DFT results

| crystal | space group | case | method | remark | result |
|---|---|---|---|---|---|
| Zr3RhIr2Al3 intermetallic | P-62m, #189 | - | r2SCAN meta-GGA | - | shear modulus 62.1 GPa; Young's modulus 166 GPa; Poisson ratio 0.34; density 9.01 g/cm³; hydrostatic bulk modulus 171 GPa; universal anisotropy index 1.4 |
| Sr4La2Sb3O2 | I4/mmm, #139 | - | r²SCAN+rVV10 | - | states at Fermi level with spin-orbit coupling 0.37 per eV per atom |
| SrMg intermetallic | C2/m, #12 | - | r2SCAN meta-GGA | - | mean Bader basin volume (Sr) 27.2 Å³; mean Bader basin volume (Mg) 46.7 Å³ |
| hexagonal LaBr3 | - | free holes | r²SCAN+SOC | - | Seebeck coefficient at 600 K (doping 1e+18 per cm³) 707 μV/K; Seebeck coefficient at 600 K (doping 1e+19 per cm³) 509 μV/K; Seebeck coefficient at 600 K (doping 1e+20 per cm³) 314 μV/K; Seebeck coefficient at 600 K (doping 1e+21 per cm³) 134 μV/K |
| Ta2Ru3Sn2 | R3m | - | r2SCAN meta-GGA | - | rms displacement along one axis at 0 K (Ta) 0.028 Å; rms displacement along one axis at 0 K (Ru) 0.031 Å; rms displacement along one axis at 0 K (Sn) 0.032 Å |
| Zr3Co2Ru | P4/mmm | - | r2SCAN meta-GGA | - | field gradient Vzz (Co) 0.00 ×10²¹ V/m²; field gradient Vzz (Ru) -0.21 ×10²¹ V/m²; field gradient's asymmetry (Ru) 0.00; quadrupole coupling size (Ru) 2.37 MHz; highest NQR line (Ru) 0.710 MHz |
| hafnium molybdenum antimonide Hf2MoSb | P4/mmm, #123 | - | r2SCAN meta-GGA | - | states at the Fermi level 0.55 per eV per atom |
| DyBi2O4I | P4/mmm, #123 | - | r2SCAN meta-GGA | - | quadrupole coupling size (O) 4.08 MHz; highest NQR line (O) 1.11 MHz; field gradient Vzz (I) 14.1 ×10²¹ V/m²; field gradient's asymmetry (I) 0.00; quadrupole coupling size (I) 234 MHz; highest NQR line (I) 70.2 MHz |
| YCu2Sn2 | P4/nmm | -1% biaxial strain in the (001) plane | r2SCAN meta-GGA | - | calculated band gap 0.00 eV |
| Co2Pd6Ni intermetallic | Fmmm, #69 | - | DFT-LDA | - | net magnetic moment 0.75 μB per atom |
| Tl2ZrF6 | P-3m1 | at 5 GPa | DFT (PBEsol) | - | volume 15.2 Å³ per atom |
| rutile-type RuO2 | - | gallium dissolved at low concentration | r2SCAN meta-GGA | it replaces Ru | heat of solution at saturation 0.67 eV; change of volume -1.0 Å³ per solute atom |